Simulation summary

ZnGeSe2 [P3m1] was studied in r2SCAN+rVV10, where its layer strain upon isolation from the bulk equals -1.8 %, its basal spacing of the crystal equals 6.82 Å and its shortest interlayer contact equals 3.16 Å.